When cesium fluoride (100) (Fm3̄m) with a thulium(0001) (P6₃/mmc) overlayer is calculated with r2SCAN+rVV10 (remark: this method failed a lab check: work of separation), the work of separation (WoS) is 0.710 J m⁻².